Computed values

## chalcopyrite CuGaS2 (I-42d, tetragonal), Ga_S defect, in the growth limit that most favours this defect
r2SCAN with HSE06 band edges results
formation energy with Fermi level in mid gap: 2.30 eV

## SnGeO4 (Cmmm), N on O's site, site 4h at 0.21 0 0.5, in the growth that favours it most
r2SCAN with HSE06 band edges results
remark: further charges may be stable
formation energy with Fermi level in mid gap: 2.77 eV

## C2H10N2O6P2Zn2 (P2_1/c, monoclinic), S_O defect, position 4e, fractional coordinates 0.01, 0.67, 0.5, with the crystal's decomposition phases as atomic reservoirs
r2SCAN+rVV10 with HSE06 band edges results
formation energy with Fermi level in mid gap: 2.92 eV

## As2Zn (P2_1/c, monoclinic), Se_As defect, lattice site 4e (0.07, 0.74, 0.89), growth environment where the defect forms most readily
r2SCAN with HSE06 band edges results
formation energy with Fermi level in mid gap: 1.33 eV

## BaCu2SnS4 (P3121), F on S's site, site 6c at 0.06 0.56 0.05, in the growth that favours it most
r2SCAN with HSE06 band edges results
formation energy with Fermi level in mid gap: 1.68 eV

## AlN (P4_2/mnm, tetragonal), Mg_Al defect, in the growth limit that most favours this defect
r2SCAN with HSE06 band edges results
remark: further charges may be stable
formation energy with Fermi level in mid gap: 0.68 eV

## β-Cs2O4S, Cl_O defect, 4c site at fractional coordinates (0.44, 0.25, 0.59), growth optimized for forming this defect
r2SCAN with HSE06 band edges results
formation energy with Fermi level in mid gap: 2.03 eV

## CuLa3O2S3 (Pnma, orthorhombic), Zr_La defect, 4c site at fractional coordinates (0.29, 0.25, 0.39), growth optimized for forming this defect
r2SCAN with HSE06 band edges results
remark: further charges may be stable
formation energy with Fermi level in mid gap: 0.90 eV

## Al2MoO6 (P4_2/mnm, tetragonal), Mg_Al defect, in the growth limit that most favours this defect
r2SCAN with HSE06 band edges results
remark: further charges may be stable
formation energy with Fermi level in mid gap: 1.11 eV

## BiRhS (P2_13, cubic), V_Rh defect, in the growth limit that most favours this defect
r2SCAN with HSE06 band edges results
remark: further charges may be stable
formation energy with Fermi level in mid gap: 1.81 eV

## Al3As5Ba3 (R-3c, rhombohedral), Mg_Al defect, lattice site 18e (0.27, 0, 0.25), growth environment where the defect forms most readily
r2SCAN+rVV10 with HSE06 band edges results
formation energy with Fermi level in mid gap: -0.05 eV

## Mg2NF (I41/amd), interstitial H, in the growth that favours it most
r2SCAN with HSE06 band edges results
formation energy with Fermi level in mid gap: 1.05 eV